Task: estimate the r²SCAN result for KAgBeF5 (space group C2/c).
Answer: maximum spin moment within an atomic sphere 0.50 μB, mean spin-splitting energy over the uppermost 1 eV of the occupied bands 0.046 eV, avg. spin splitting (CBM to CBM + 1 eV) 0.021 eV and total energy of the lowest non-AM ordering minus that of the lowest AM ordering 0.0 meV per magnetic atom

Q: What does r²SCAN give for YPdIn2 (space group Cmcm)?
A: The Drude plasma frequency is 3.77 eV, the Fermi velocity vF (rms) is 5.48 ×10⁵ m/s, the resistivity–mean free path product (ρλ) is 20.2 ×10⁻¹⁶ Ω m², the minimum plasma energy ħω_p is 3.07 eV, the maximum plasma energy ħω_p is 4.37 eV and the ρλ along the most favorable axis is 15.3 ×10⁻¹⁶ Ω m².

Task: estimate the r²SCAN+rVV10 result for SiTeS (space group No. 14).
Answer: C11 17.5 GPa, C12 8.7 GPa, C13 10.5 GPa, C22 32.8 GPa, C23 2.4 GPa and C33 41.8 GPa

Task: estimate the r²SCAN+rVV10 and r²SCAN result for GaGeAsSe (space group P3m1).
Answer: dimensionless Fröhlich hole–phonon coupling constant 0.254, hole-polaron binding energy Eb 7.6 meV and effective longitudinal optical phonon frequency 30 meV

Task: estimate the DFT-LDA result for FrRuCl2F4 (space group No. 2) (remark: not the ground state; doubtful: it includes the strain energy of another functional's geometry).
Answer: enthalpy of formation -1.85 eV/atom

Q: What does r²SCAN give for Nb6W2Mo (space group No. 12)?
A: The width of the photon-energy range with hyperbolic dispersion is 0.00 eV and the mean imaginary part of the interband dielectric function from 800 to 2500 nm is 31.

Q: What does r²SCAN+U give for MnAlBO5 (space group No. 62)?
A: The enthalpy of formation is -2.52 eV/atom.

Task: estimate the r²SCAN result for Ti2S3 (space group No. 12).
Answer: C44 62.6 GPa, C55 64.0 GPa, C66 67.8 GPa, C15 -16.3 GPa, C25 14.4 GPa and C35 -2.1 GPa

Task: estimate the r²SCAN+U result for Ba2MnIrO6 (space group Fm-3m) (at 300 K).
Answer: κ_lat 3.1 W/(m K), κL (isotopically pure) 3.1 W/(m K), phonon thermal conductivity for a grain size of 100 nm 2.6 W/(m K), phonon thermal diffusivity 1.2 mm²/s, constant-volume volumetric heat capacity ρc_v 2.57 MJ/(m³ K) and heat-capacity-weighted anharmonic linewidth-to-frequency ratio in percent 4.3

Q: What does r²SCAN give for Y3Mg2Ir3Zn (space group No. 38)?
A: The density of states at the Fermi energy is 0.44 per eV per atom.

Task: estimate the r²SCAN result for LaZn7Al5 (space group No. 44).
Answer: absorption cross section per unit volume of a small sphere in water from 400 to 700 nm 8.2 μm²/μm³ and absorption cross section per unit volume of a small sphere in water from 700 to 1350 nm 2.3 μm²/μm³

Q: What does r²SCAN give for V2FePt6 (space group No. 189)?
A: The net magnetic moment μ is 0.00 μB/atom.